r²SCAN+rVV10 gives orthorhombic silicon phosphide (T = 600 K) a lattice contribution to the thermal conductivity of 18 W/m·K, an isotopically pure κ$_{ph}$ of 18 W/m·K, a lattice contribution to the thermal conductivity with 100 nm grains of 9.1 W/m·K, a lattice thermal diffusivity of 9.6 mm²/s, a volumetric heat capacity at constant volume of 1.88 MJ/(m³ K) and an anharmonic linewidth/frequency (heat-capacity-weighted, %) of 0.96.